Crystal, Symmetry, Functional, Cell volume V (hexagonal axes) [Å³], Number of atoms in the cell
rhombohedral CGe7, R3, SevenNet-l3i5 (machine-learned potential), 466.1, 24